| Compound | Symmetry | Case | Method | Film n at 248 nm | Film extinction coefficient at 248 nm |
|---|---|---|---|---|---|
| N6 Th3 U1 | R-3 | gap: own, wavelength: 248, period: 100, width: 30, height: 150 | r²SCAN, with independent particles | 2.77 | 1.70 |